Simulation summary

Crystal  Symmetry  Theory  Result
ZrSnN₂ (zirconium tin nitride)  No. 160  HSE06 hybrid DFT  unit cell volume (hexagonal axes, 12 atoms) 199.7 Å³; volume per atom 16.64 Å³
MgAl₂ZrO₆ (magnesium aluminum zirconium oxide)  No. 164  r2SCAN meta-GGA  cell volume V (10 atoms) 105.5 Å³; volume per atom 10.55 Å³
Zn₅STe₄  No. 44  Stillinger-Weber (force field)  conventional cell volume 531.0 Å³; number of formula units Z 2; volume per atom 26.55 Å³
La₂NiLiSb₄ (lanthanum nickel lithium antimonide)  No. 115  r2SCAN meta-GGA  volume of the unit cell (8 atoms) 200.8 Å³
BaAg₂Al₃ intermetallic  No. 191  r2SCAN meta-GGA  cell volume V (Z = 1) 129.4 Å³
Ba₂AlTaO₆ (barium aluminum tantalate)  No. 123  SevenNet-l3i5+D3(BJ) (machine-learned potential)  unit cell volume (Z = 1) 130.4 Å³
MnVSe3F  C2/m  r²SCAN+rVV10  volume of the conventional unit cell 916.3 Å³; number of formula units Z 8
Ac₂PtO₂ (actinium platinum oxide)  No. 164  HSE06 hybrid DFT  volume of the unit cell (Z = 1) 111.0 Å³
Hf₄Pt₃Pd intermetallic  No. 6  r²SCAN+rVV10  volume of the conventional unit cell (Z = 1) 147.2 Å³; volume per atom 18.40 Å³
Al₅RhPt₂ intermetallic  No. 156  r2SCAN meta-GGA  conventional cell volume (Z = 1) 121.1 Å³; volume per atom 15.14 Å³
Pb2GeSiO8  I-4  MACE-MPA-0+D3(BJ) (machine-learned potential)  unit cell volume 268.8 Å³; number of atoms in the cell 24
CsScS₂ (cesium scandium sulfide)  No. 164  SCAN  volume of the unit cell (4 atoms) 104.2 Å³
wurtzite indium antimonide  No. 186  MACE-MPA-0 (machine-learned potential)  unit cell volume (4 atoms) 144.4 Å³
Al₄P₃N  No. 38  MACE-MPA-0 (machine-learned potential)  unit-cell volume 284.7 Å³; number of formula units Z 2
CsMnFeAs₂ (cesium manganese iron arsenide)  No. 131  r2SCAN meta-GGA  unit cell volume (Z = 2) 255.9 Å³
CdAg₂GeTe₄  No. 113  r²SCAN+rVV10  unit cell volume (16 atoms) 507.5 Å³
FeCo₅Ga₆ intermetallic  No. 71  r2SCAN meta-GGA  volume of the unit cell (24 atoms) 282.2 Å³
CuMgInTe₃ (copper magnesium indium telluride)  No. 20  r²SCAN+rVV10  conventional cell volume 744.7 Å³; number of formula units Z 4; volume per atom 31.03 Å³
HfAgSn₂ intermetallic  No. 139  r2SCAN meta-GGA  cell volume (Z = 4) 343.4 Å³
IrGe (iridium germanide)  No. 198  r2SCAN meta-GGA  unit cell volume (Z = 4) 128.2 Å³
In3GaAs3Sb  Amm2  r²SCAN+D3(BJ)-ATM  unit cell volume 453.7 Å³; number of atoms in the cell 16; volume per atom 28.35 Å³
diopside (CaMgSi2O6)  C2/c  r²SCANh  cell volume 436.8 Å³; number of formula units Z 4
Pt₂Zn intermetallic  No. 10  r2SCAN meta-GGA  volume of the unit cell 175.1 Å³; number of atoms in the cell 12
Na2Bi2S3Se  Imm2  DFT-LDA  unit-cell volume 370.0 Å³; number of formula units Z 2